Computed values

Formula, Symmetry, Case, Functional, Result
tetragonal SrRu2BP, I4mm, -, r2SCAN, states at the Fermi level per eV per atom of its element (Sr 4d) 0.23; states at the Fermi level per eV per atom of its element (Ru 4d) 0.27; states at the Fermi level per eV per atom of its element (B 2p) 0.097; states at the Fermi level per eV per atom of its element (P 3p) 0.12
monoclinic Ba2MgCdZn2Se6, C2/m, (010) in-plane biaxial strain of -0.8%, HSE06, calculated smallest direct gap 2.820 eV
tetragonal GaAl4N2P3, I-4m2, (001) in-plane biaxial strain of -2.4%, r2SCAN, lowest optical phonon at the zone centre (negative if imaginary) 94.55 cm⁻¹
CsSr2Cl5, Immm, at 300 K, r²SCAN+rVV10, lattice thermal conductivity 1.0 W/(m K); isotopically pure lattice thermal conductivity 1.0 W/(m K); lattice thermal conductivity in 100 nm grains 0.90 W/(m K); lattice thermal diffusivity 0.79 mm²/s; isochoric heat capacity 1.30 MJ/(m³ K); heat capacity weighted anharmonic linewidth percent of frequency 3.9
rhombohedral SrGe2P2, R-3m, for T = 600 K, r²SCAN+rVV10, cubic forces at classical thermal displacements percent of harmonic 28; four phonon percent of heat carrying phonons scattering 20; tunnelling percent of conductivity 6
2H delafossite silver cobaltite, -, -, r²SCAN+U, elastic constant (C11) 319 GPa; elastic constant (C12) 98.5 GPa; elastic constant (C13) 104 GPa; elastic constant (C33) 464 GPa; elastic constant (C44) 18.3 GPa
tetragonal CdCaTe2, P4/mmm, -, HSE06, energy of formation -1.07 eV/atom
In4GaP4As, I-4m2, -, r2SCAN, lowest optical phonon at the zone centre (negative if imaginary) 49.28 cm⁻¹